Computed values

With r2SCAN, we obtain for ZrTiC2 (R-3m, no. 166) a unit cell volume (hexagonal axes) of 139.4 Å³, a number of formula units Z of 3 and a volume per atom of 11.62 Å³.

With r2SCAN, we obtain for Ru2OsBe (P4/mmm, no. 123) a volume of the unit cell of 48.76 Å³ and a number of formula units Z of 1.

Calculations on Rb2NaAuO (P4/mmm, no. 123) with PBEsol yield a unit cell volume (5 atoms) of 139.5 Å³.

Calculations on GeSi2 (P2_1/m, no. 11) with r2SCAN+rVV10 yield a unit-cell volume (Z = 4) of 249.6 Å³.

Calculations on Sr8Mg2Zn (C2/m, no. 12) with r2SCAN yield a unit cell volume (22 atoms) of 967.3 Å³ and a volume per atom of 43.97 Å³.

With r2SCAN, we obtain for Ca3MgPb2 (I-42d) a conventional cell volume (Z = 4) of 813.4 Å³.

Calculations on LaTaO4 (P2/c) with PBE yield a cell volume V of 168.8 Å³ and a number of atoms in the cell of 12.

With PET-OMat-S (machine-learned potential), we obtain for TaVAl6 (Cmmm, no. 65) a cell volume of 739.3 Å³ and a number of formula units Z of 6.